* a-Fe₈₁Ta₆Si₇B₆ (at.%): DFT-r2SCAN (remark: a learned potential made the glass) density 8.173 g/cm³, mean coordination 12.4, mean bond length 2.577 Å, formation energy 0.045 eV/atom
* Mg3Pd2In2 (space group R-3m): DFT-r2SCAN quadrupole coupling size (In) 272 MHz, highest NQR line (In) 45.4 MHz